Calculated properties

S3SbZn in C2/m
functional: rVV10
volume of the unit cell (Z = 4): 485.6 Å³

Bi2KLiO6 in R32
functional: DFT (PBEsol)
volume of the unit cell (hexagonal axes, 30 atoms): 407.8 Å³

C4TaTi3 in Pm-3m
functional: DFT (r2SCAN)
volume of the unit cell: 83.20 Å³
number of atoms in the cell: 8
volume per atom: 10.40 Å³

Ga in Fm-3m
functional: SevenNet-0 (machine-learned potential)
volume of the unit cell (4 atoms): 75.60 Å³